First-principles data

Compound; Symmetry; Method; Remark; Logarithmic derivative of the magnetic moment with respect to volume; Inverse volume compressibility [GPa]
Bi1 Pr2; I4/mmm, No. 139; r2SCAN+rVV10; 4f moments left out; 1.75; 56.2
Ge1 Mg2 Ru2; P4/mbm, No. 127; r2SCAN; -; 3.19; 116
Cr3 V4 W1; Pmmm, No. 47; r2SCAN; -; 6.45; 148
Ba2 Bi1 Cu4 O8; Cmmm, No. 65; r2SCAN; -; -0.17; 112
Co3 Ir4 Rh2; C2/m, No. 12; r2SCAN; -; 1.16; 280
B1 Fe4 Y1; P6/mmm, No. 191; r2SCAN; -; 0.80; 148
Ca3 Fe4 Ge4; I4̄3m, No. 217; r2SCAN; -; 0.83; 75.4
Nb14 Ti1 V1; P4/mmm, No. 123; r2SCAN; -; 2.53; 165
α-Ti₆Sn₅; -; r2SCAN; -; 4.03; 107
Bi3 Sb3 Sr10; P6̄2m, No. 189; r2SCAN+rVV10; -; -0.15; 30.7
Co1 Fe8; I4/mmm, No. 139; r2SCAN; -; 0.51; 182
C2 Ti2 V1; C2/m, No. 12; r2SCAN; -; 2.56; 197
Ca1 La6 Mg2; C2/m, No. 12; r2SCAN; -; 2.87; 26.4
Mn1 Ti1 Zr1; Imma, No. 74; r2SCAN; -; 1.00; 87.2
Ba1 Co1 Ga2 Mg1; P4/mmm, No. 123; r2SCAN; -; 2.30; 58.9
Mn1 Rh1 Ru1 Ta1; F4̄3m, No. 216; r2SCAN; -; 0.31; 231
Ti2VSbN; Cmcm; r2SCAN; -; 2.42; 141
Ge1 Mn3 Ta2; P6₃/mmc, No. 194; r2SCAN; -; 2.26; 181
As2 Fe1 Rh1 Sr1; I4̄m2, No. 119; r2SCAN; -; 0.59; 68.7
Eu3Ni13B2; P6/mmm; r2SCAN; -; 0.38; 145
As4 Co3 La2 Ru1; P4̄m2, No. 115; r2SCAN; -; 6.09; 133
Fe3 Ir4; I4/mmm, No. 139; r2SCAN; -; 0.92; 252
Al5 Co6 Mn1; Cmmm, No. 65; r2SCAN; -; 1.73; 178
Sr2NiZnN; P4/mmm; r2SCAN; -; 1.21; 58.4
B2 Co3 Mg1; P6₄22, No. 181; r2SCAN; -; 2.72; 196
ScFe2CP; Cmcm; r2SCAN; -; 2.50; 146
S1 Sc3; Cmcm, No. 63; r2SCAN; -; 1.64; 73.4
Ti3TaMn8; P3m1; r2SCAN; -; 1.96; 92.7
Al2 Mg1 Y4; R3̄m, No. 166; r2SCAN; -; -0.10; 50.8
Mg5 Sc1 Y6; Immm, No. 71; r2SCAN; -; 2.01; 43.4
Co3 Ga1 Mo2; P6₃/mmc, No. 194; r2SCAN; -; 0.74; 221
LaO (lanthanum monoxide); I4̄3m, No. 217; r2SCAN+rVV10; -; 0.03; 75.8